Calculated properties

Compound & Symmetry & Method & Remark & Lattice thermal conductivity along the c axis at 300 K [W/(m K)] \\
\hline
CdAl4As4Se & R3m & PBEsol & doubtful & 4.306 \\